Simulation summary

DFT (r2SCAN) predicts that CaPd₅Au₂ (I4/mmm, no. 139) has a ħω_p (intraband, unscreened) of 4.42 eV, a localised surface plasmon Q factor (−ε1/ε2) for 633 nm light of 0.34, a solar energy absorption of an opaque layer of 38 %, a visible light transmittance of a 10 nm film of 31 %, a bandwidth of hyperbolic dispersion of 0.00 eV and an interband ε2 averaged over 800–2500 nm of 37.

DFT (r2SCAN) predicts that K₂TaTe₃O₁₂ (R3̄m, no. 166) has a ħω_p (intraband, unscreened) of 1.88 eV, a lowest principal unscreened plasma frequency of 1.79 eV, a lowest volume plasmon energy Ep of 0.77 eV, an interband absorption onset energy of 0.87 eV, a transparency bandwidth above the plasmon resonance of 0.10 eV and a solar energy absorption of an opaque layer of 87 %.

DFT (r2SCAN) gives Ti₃Ir₂Au₃ (P6̄2m, no. 189) a ħω_p (intraband, unscreened) of 2.84 eV, a lowest principal unscreened plasma frequency of 2.49 eV, a lowest volume plasmon energy Ep of 11.69 eV, a solar energy absorption of an opaque layer of 43 %, a visible light transmittance of a 10 nm film of 19 % and a bandwidth of hyperbolic dispersion of 0.00 eV.

DFT (r2SCAN) predicts that Sc₂ZnAl₂ (P4/mbm, no. 127) has a ħω_p (intraband, unscreened) of 3.04 eV, a lowest principal unscreened plasma frequency of 2.90 eV, a lowest volume plasmon energy Ep of 13.89 eV, a localised surface plasmon Q factor (−ε1/ε2) for 633 nm light of 0.13, a solar energy absorption of an opaque layer of 42 % and a visible light transmittance of a 10 nm film of 23 %.